DFT results

Compound & Space group & Case & Theory & Result \\
\hline
LaNiO4 & P-1 & - & DFT-HSE06 & lowest optical phonon at the zone centre (negative if imaginary) 94.06 cm⁻¹ \\
Ca2LaTaO6 & R-3 & on the lattice of Sr2LaTaO6 & DFT-PBEsol & lowest optical phonon at the zone centre (negative if imaginary) 117.3 cm⁻¹; mean electronic relative permittivity 4.405; long-wavelength refractive index (mean over directions) 2.099; birefringence (extraordinary less ordinary index) -0.004 \\
Sc2Te & P63mc & - & DFT-HSE06 & lowest optical phonon at the zone centre (negative if imaginary) 50.48 cm⁻¹ \\
CaScLi2Ga2 & P-3m1 & +4.5% biaxial strain in the (0001) plane & PET-OMat-S (machine-learned potential) & lowest optical phonon at the zone centre (negative if imaginary) 66.47 cm⁻¹ \\